formula & space group & method & result \\
\hline
wurtzite GaSb & P6$_3$mc & DFT-PBE & conventional cell volume 119.9 Å³; number of atoms in the cell 4; volume per atom 29.99 Å³ \\
ZnLuAlSe4 & I-4 & DFT-PBEsol & unit cell volume 369.4 Å³; number of formula units Z 2 \\
Sn$_2$STe & R$\bar{3}$m & DFT-r2SCAN & volume of the unit cell (hexagonal axes, 12 atoms) 336.1 Å³; volume per atom 28.01 Å³ \\
MnRbBr$_2$Cl & R$\bar{3}$m & r2SCAN+U+rVV10 & unit cell volume (hexagonal axes, 45 atoms) 1300 Å³; volume per atom 28.88 Å³ \\
BaTeWO$_6$ & P3 & DFT-PBEsol & cell volume 144.9 Å³; number of formula units Z 1 \\
B2 RuSc & - & DFT-PBE & unit cell volume 33.05 Å³; number of formula units Z 1; volume per atom 16.53 Å³ \\
Cs2Ba3(P2O7)2 & P212121 & revTPSS & cell volume (Z = 4) 1659 Å³ \\
SnZnCu$_2$Se$_2$Te$_2$ & Fmm2 & DFT-r2SCAN & conventional cell volume (32 atoms) 827.4 Å³; volume per atom 25.86 Å³ \\
intermetallic Hf$_2$PdNi$_3$Al$_2$ & P3m1 & DFT-PBEsol & unit cell volume (8 atoms) 117.4 Å³ \\
KTlO2 & R-3m & SevenNet-l3i5 (machine-learned potential) & volume of the unit cell (hexagonal axes) 197.4 Å³; number of atoms in the cell 12 \\
intermetallic Ti$_3$Nb & I4/mmm & DFT-PBE & volume of the conventional unit cell (8 atoms) 140.2 Å³ \\
BiInS$_3$ (bismuth indium sulfide) & R3m & rev-vdW-DF2 & volume of the unit cell (hexagonal axes) 394.5 Å³; number of atoms in the cell 15; volume per atom 26.30 Å³ \\
Hg$_2$Pb$_5$Se$_2$Te$_5$ & R3m & DFT-PBEsol & volume of the unit cell (hexagonal axes) 1265 Å³; number of formula units Z 3 \\
rhombohedral Ge₄SSeTe₂ & R-3m & B3LYP+SOC & unit cell volume (hexagonal axes, 24 atoms) 613.3 Å³ \\
CdS (cadmium sulfide) & Cmc2$_1$ & DFT-PBEsol & unit cell volume (8 atoms) 198.5 Å³ \\
ZrPaBaCsO$_6$ & F$\bar{4}$3m & DFT-r2SCAN & volume of the unit cell (40 atoms) 646.4 Å³; volume per atom 16.16 Å³ \\